First-principles data

[r2SCAN] CrLuOS₂ (C2/m, No. 12): DOS effective mass md* of the conduction band = 1.5 m_0, effective density of states in the conduction band at room temperature = 4.7e+19 cm^-3, energy separation to the next conduction band of the same spin = 0.38 eV, opposite-spin CB edge relative to the overall CB minimum = 0.06 eV, hole effective mass = 0.41 m_0, mh* (DOS) = 0.50 m_0
[r2SCAN] RbMg4Sb3 (R-3m): frequency of the lowest Γ-point optical mode (negative values denote imaginary frequencies) = 48.66 cm^-1, mean phonon thermal conductivity κph at a temperature of 300 K = 2.381 W/m·K, κ_lat ⊥ c at room temperature = 2.748 W/m·K, lattice thermal conductivity in the c direction at room temperature = 1.646 W/m·K, isotopically pure lattice thermal conductivity κ_pure at room temperature, averaged over x, y and z = 2.401 W/m·K
[r2SCAN] OsTlF₆ (R3̄m, No. 166): magnetization M = 0.00 μ_B/atom
[PET-MAD-S 1.6 (machine-learned potential)] HfRb₂ClBr₅ (I4mm, No. 107): volume = 33.4 A^3/atom
[r2SCAN] Zn5TeSe4 (I-4m2): maximum TSM electromechanical coupling k² = 0.0 %, largest effective transverse piezoelectric coefficient of a clamped film = 0.04 C m⁻², highest piezoelectric harvester figure of merit = 0 GPa
[r2SCAN] strontium germanate (R3̄, No. 148): enthalpy of formation = -2.35 eV per atom
[PBEsol] AlRe₈Ti₃ (P3m1, No. 156), +3% (0001) biaxial strain: volume = 16.3 A^3/atom
[r2SCAN] Fe2IrAl3 (P4/mmm), (101) surface, 11.0 Å film (remark: doubtful): density of states within about 0.2 eV of the Fermi energy = 0.486 states/eV per atom, electron spin polarization in an energy window around EF = -9.25 %, maximum spin magnetic moment on a single atom = 3.004 μB